Simulation summary

gallium mononitride in F-43m, #216 (temperature: 300, grain: 20) was studied in Boltzmann equation in PET-MAD, on a structure that the potential relaxed and DFT didn't, where its share of the lattice thermal conductivity that is tunnelling between modes at 300 K by the Boltzmann equation in a learned potential equals 1.00 %, its share of the heat-carrying phonons' scattering that is by four-phonon collisions at 300 K by the Boltzmann equation in a learned potential equals 6.9 %, its free path beyond which half of the heat is carried at 300 K by the Boltzmann equation in a learned potential equals 264.4 nm, its lattice thermal conductivity along a at 300 K by the Boltzmann equation in a learned potential equals 219.97 W/(m K), its lattice thermal conductivity along b at 300 K by the Boltzmann equation in a learned potential equals 219.97 W/(m K) and its lattice thermal conductivity along c at 300 K by the Boltzmann equation in a learned potential equals 219.97 W/(m K). Experimentally, GaN (P63mc) has a thermal conductivity of 2 W/(cm K) (single crystal, 1e+18 carriers per cm³, in the basal plane, 298 K, n-type, laser flash) and a thermal conductivity of 2 W/(cm K) (single crystal, 1e+18 carriers per cm³, along c, 298 K, n-type, laser flash).